## NiAs-type CoAs, (21-30) slab
r2SCAN+rVV10 results
vacuum work function: 4.98 eV

## Ni3Pt2 (P2_1/m)
r2SCAN meta-GGA results
spontaneous magnetization: 0.54 T
DOS spin polarization at EF: -55 %

## Ba3InP3 (Pnma)
r2SCAN+rVV10 shifted to the HSE06 gap results
calculated E_onset − Eg: 0.34 eV
absorption threshold for vertical transitions at α = 10 μm⁻¹: 2.39 eV
direct absorption coefficient at 589 nm: 7.4 per μm
ideal solar cell efficiency for a 0.5 μm thick absorber with direct absorption only: 22.8 %

## BaNi2(AsO4)2 (R-3)
r2SCAN+U results
effective mass of holes in the a–b plane: 6.8 m0
m*h,∥c: 5.5 m0

## Fe3Co2Ir3 (Pmmm)
r2SCAN meta-GGA results
spontaneous magnetization: 1.77 T
DOS spin polarization at EF: -37 %

## YAg3PdO4 (Cmce)
HSE06 hybrid DFT results
magnetic moment per atom: 0.00 μ_B/atom

## Eu2B2O5 (P-1)
r2SCAN meta-GGA results
average surface energy of the equilibrium crystal shape: 0.61 J/m2
fraction of the Wulff shape covered by the predominant {hkl} family: 36 %
equilibrium morphology flatness: 1.49
elongation ratio of the Wulff shape: 1.04
Wadell sphericity of the Wulff polyhedron: 0.85
formation energy of a 5 nm nanoparticle: -2.888 eV/atom

## rock-salt TbS
r2SCAN meta-GGA results
ε1 at 633 nm: -8.2
imaginary part of the relative permittivity at 633 nm: 1.6